With r2SCAN, we obtain for YNi5 (P6/mmm) a total magnetic moment of 1.89 μB/formula unit.
With r2SCAN, we obtain for CuNi2Si2 (C2/c) a magnetic moment of 0.00 μB/formula unit.